Simulation summary

[r2SCAN] antiperovskite Ca₃SnO, (100) surface, terminated by half a plane of Ca₂O over CaSn, from the bulk band edges (remark: The ionisation energy lies outside the usual range, so it may be wrong): surface electron affinity = 1.51 eV
[r2SCAN shifted to the HSE06 gap] BaCuGaF6 in C2: long-wavelength refractive index = 1.51, high-frequency dielectric constant = 2.27, n at 589 nm = 1.52, long-wavelength refractive-index anisotropy = 0.025, birefringence value (Δn) at λ = 589 nm = 0.031, ν_d = 46
[r2SCAN] MgIrO₄ in Pnc2, at 300 K: intragranular κ_lat along the a axis (grain size 100 nm) = 6.3 W/(m·K), lattice thermal conductivity κ_L of an individual 100 nm crystallite along the b axis = 12 W/(m·K), single-grain lattice thermal conductivity κ_l (c axis, 100 nm grain) = 17 W/(m·K)
[HSE06] CuZnAuSiTe4 in I-4: magnetic moment per atom = 0.00 μ_B/atom
[HSE06] C₁₂H₁₂BrP in C2/m: calculated band-gap energy = 3.98 eV
[r2SCAN+U] Na₂Mn(SO₄)₂ in C2/c: mean local plus induced spin moment per Mn atom = 5 Bohr magnetons
[HSE06] C14H17N5 in P-1: calculated E_g^dir = 3.65 eV, bandgap calculated with spin–orbit coupling (SOC) = 3.65 eV
[r2SCAN] LiAcPt2Si2 in P-3m1: V_zz(Li) = 0.13 ×10²¹ V/m², Li-site field-gradient asymmetry parameter = 0.00, magnitude of e²qQ/h at the Li site = 0.127 MHz, highest Li NQR frequency = 0.063 MHz, V_zz(Ac) = -6.71 ×10²¹ V/m², Ac-site field-gradient asymmetry parameter = 0.00
[r2SCAN+rVV10] C₃H₅NO₂SZn in P2₁2₁2₁: formation energy relative to the convex hull = 161 meV/atom, cohesive energy = 4.40 eV per atom, theoretical density = 2.53 g/cc
[PBEsol] Pb₂MgReO₆ in Fm3̄m: mean atomic volume = 12.4 Å³ per atom
[r2SCAN] Ti₂Mn₃Si in P6₃/mmc: magnetic moment per atom = 0.20 μ_B/atom
[r2SCAN] Pd3Zn4 in R-3m: shear modulus μ = 21.7 GPa, modulus of elasticity = 61.6 GPa, negative ratio of transverse to axial strain = 0.42, theoretical density = 9.08 g/cc, K = 127 GPa, universal anisotropy index A^U = 3.6